[DFT (r2SCAN)] La3Ni3Si7 (Amm2, orthorhombic): plasma energy ħω_p = 2.90 eV, root-mean-square Fermi velocity = 4.41 ×10⁵ m/s, interconnect figure of merit ρλ = 27.7 ×10⁻¹⁶ Ω m², minimum plasma energy ħω_p = 1.57 eV, largest intraband plasma frequency = 3.45 eV, ρλ product along the best axis = 20.2 ×10⁻¹⁶ Ω m²